Q: What does r²SCAN+rVV10 give for CuPd(110) on YTaO4(010) (M′-fergusonite structure)?
A: The spacing is 2.12 Å.

Task: estimate the vdW-DF2 result for Co7GeSi6 [P4/mmm] (remark: doubtful: it includes the strain energy of another functional's geometry).
Answer: formation energy 0.08 eV/atom

Q: What does r²SCAN+rVV10 give for SrAs [P-62m]?
A: The electron mass (in the ab plane) is 1.1 m_e and the electron mass (along c) is 0.088 m_e.

Q: What does r²SCAN+rVV10 with HSE06 band edges give for the R-3m Sr3V2O8(01-12)/Fd-3m Si(100) heterointerface, lattice match 2?
A: The valence offset (film less substrate) is -4.07 eV and the conduction offset (film less substrate) is 0.0443 eV.

Task: estimate the DFT-r2SCAN result for Ba2ZrTiS6 [R-3m].
Answer: electron density of states mass 0.27 m_e, effective density of conduction states at 300 K 3.5e+18 per cm³, distance to the next conduction band 0.48 eV, hole mass 0.78 m_e, hole density of states mass 0.79 m_e and effective density of valence states at 300 K 1.7e+19 per cm³

Task: estimate the DFT-PBEsol result for Ce2TiO6 [P-3m1].
Answer: formation energy -3.22 eV/atom

Q: What does r²SCAN+rVV10 give for Rb2MnP2S6 [P21/c]?
A: The bulk over shear modulus is 1.99, the longitudinal sound speed is 3.59 km/s, the transverse sound speed is 1.97 km/s, the mean sound speed is 2.20 km/s, the Debye temperature is 223 K and the minimum lattice thermal conductivity is 0.49 W/(m K).

Task: estimate the r²SCAN+rVV10 result for SrCd(OH)2Cl2 [P3m1].
Answer: formation energy -1.83 eV/atom

Task: estimate the DFT-PBEsol result for In6P3AsSb2 [P3m1] (-1.5% uniaxial strain along [1-100]).
Answer: lowest optical phonon at the zone centre (negative if imaginary) 24.01 cm⁻¹

Q: What does DFT-r2SCAN give for MgZr4Rh [P4/mmm]?
A: The width of hyperbolic range is 0.00 eV and the mean interband ε2 from 800 to 2500 nm is 43.

Task: estimate the DFT-r2SCAN result for La3Rh2Zn [P4/mmm].
Answer: unscreened plasma energy of free electrons 3.59 eV, least unscreened plasma energy over polarisations 2.69 eV, lowest plasmon 10.83 eV, sunlight absorbed by an opaque piece 41 %, daylight through a 10 nm film 22 % and width of hyperbolic range 0.00 eV

Task: estimate the DFT-r2SCAN result for a neutral vacancy on the Nb sublattice in Nb3Al2N [P4132] (Nb-rich limit).
Answer: unrelaxed formation energy 3.19 eV and change of net moment 0.0 μB

Task: estimate the r²SCAN+rVV10 and r²SCAN result for KAsSe2 [Cc].
Answer: elastic constant (C46) 0.8 GPa

Q: What does r²SCAN+D3(BJ) give for ScZnRhO4 [Imma] ((100) plane strained biaxially by +1.5%)?
A: The lowest optical phonon at the zone centre (negative if imaginary) is 122.8 cm⁻¹.

Task: estimate the DFT-r2SCAN result for LaNb(PO4)2(SO4) [Cc].
Answer: elastic constant (C46) -18.2 GPa

Q: What does r²SCAN shifted to the HSE06 gap give for RaNpO3 [Imma]?
A: The refractive index at long wavelengths is 2.02, the electronic permittivity is 4.08, the refractive index at 589 nm is 2.06, the birefringence at long wavelengths is 0.012, the birefringence at 589 nm is 0.013 and the Abbe number is 34.

Q: What does ensemble Monte Carlo (on r²SCAN's valleys corrected by HSE06) give for chalcopyrite CuBSe2 [I-42d]?
A: The fall of the electrons' velocity between the field of its maximum and twice that field is 14 %, the maximum drift velocity of electrons is 1.22 10⁷ cm/s, the field at which electrons reach 90% of their maximum velocity is 23 kV/cm, the electron mobility along the field by Monte Carlo is 840 cm²/(V s), the mean energy of electrons at 100 kV/cm is 0.327 eV and the mean velocity of electrons over their first 50 nm at 100 kV/cm is 1.69 10⁷ cm/s.

Q: What does r²SCAN + SOC give for CrAu3 [P63/mmc]?
A: The orbital moments (spins along c, Au) is 0.011 μB and the orbital moments (spins along a, Au) is 0.011 μB.

Task: estimate the DFT-r2SCAN result for Na3H5Se4O16 [P-1].
Answer: elastic constant (C44) 17.6 GPa, elastic constant (C55) 15.1 GPa, elastic constant (C66) 15.1 GPa, elastic constant (C14) 1.0 GPa, elastic constant (C15) 1.0 GPa and elastic constant (C16) -0.7 GPa

Q: What does DFT-r2SCAN give for BaH6F8 [P-62c]?
A: The energy above hull is 0.0 meV/atom, the cohesive energy is 3.76 eV/atom and the density is 3.00 g/cm³.

Task: estimate the r²SCAN+rVV10 result for Bi2AsS2 [C2/m].
Answer: volume 25.8 Å³/atom

Q: What does r²SCAN+D3(BJ) give for Bi2STeCl2 [P3m1] (+1% uniaxial strain along [0001])?
A: The calculated smallest direct gap is 1.347 eV.

Q: What does DFT-r2SCAN give for LaYPt4 [F-43m]?
A: The states at Fermi level with spin-orbit coupling is 0.28 per eV per atom and the cohesive energy with spin-orbit coupling is 5.88 eV/atom.

Q: What does DFT-r2SCAN give for Cr3SiB4 [Pmmm]?
A: The density is 5.65 g/cm³, the energy above competing phases is 36 meV/atom, the cohesive energy is 5.30 eV/atom and the states at Fermi level is 0.31 per eV per atom.

Task: estimate the DFT-PBEsol result for ordered AlP0.2Sb0.8 [I-4] ((001) plane strained biaxially by -1.2%).
Answer: lowest optical phonon at the zone centre (negative if imaginary) 78.60 cm⁻¹, mean lattice thermal conductivity at 300 K 23.71 W/(m K), lattice thermal conductivity across the c axis at 300 K 23.20 W/(m K), lattice thermal conductivity along the c axis at 300 K 24.74 W/(m K) and mean lattice thermal conductivity at 300 K with a single isotope of each element 24.01 W/(m K)

Q: What does HSE06+BSE give for hafnon (hafnium(IV) silicate) (uniaxial strain ε = -2% along [110])?
A: The binding energy of the lowest direct exciton is 1.008 eV, the energy of the lowest bright exciton is 6.629 eV and the refractive index at 589 nm with excitons is 2.014.

Task: estimate the DFT-r2SCAN result for Sr2RhGe2 [C2/m].
Answer: field gradient Vzz (Rh) -4.35 ×10²¹ V/m² and field gradient's asymmetry (Rh) 0.58

Q: What does r²SCAN+rVV10 give for C6H6CdN10O2S [P-1]?
A: The bulk over shear modulus is 2.55, the longitudinal sound speed is 3.42 km/s, the transverse sound speed is 1.74 km/s, the mean sound speed is 1.95 km/s, the Debye temperature is 254 K and the minimum lattice thermal conductivity is 0.74 W/(m K).

Q: What does r²SCAN + SOC give for electrons as charge carriers in LiBr·H2O [Cmcm]?
A: The highest power factor over relaxation time (300 K) is 2.6 ×10¹⁰ W/(m K² s), the highest power factor over relaxation time (600 K) is 7.2 ×10¹⁰ W/(m K² s) and the highest power factor over relaxation time (900 K) is 13 ×10¹⁰ W/(m K² s).

Q: What does r²SCANh give for Cs2MnInCrAsF6 [P21]?
A: The largest atomic moment is 4.20 μB and the magnetisation is 0.00 T.

Task: estimate the PET-OMat-S (machine-learned potential) result for ordered CrTa0.5Nb0.5C2 [Imma] (Imma chemical order, 62% hetero-pairs) (remark: not the ground state).
Answer: bulk modulus 228 GPa

Q: What does r²SCAN+rVV10 give for Ba2LaBiO6 [C2/m]?
A: The shear modulus is 43 GPa and the Young's modulus is 115 GPa.